HSE12s run on SmScSi (space group I4/mmm) finished: net moment per formula unit = 6.01 μB
DFT-PBE run on Lu₃RuH₈ (space group Pm3̄m) finished: magnetic moment per formula unit = 0.00 μB
DFT-r2SCAN run on CsZr₃Se₆ (space group C2/m) finished: net magnetic moment = 0.00 μB per formula unit
DFT-r2SCAN run on YMn₃Ge₂ (space group P6₃/mmc) finished: net moment = 2.87 μB/formula unit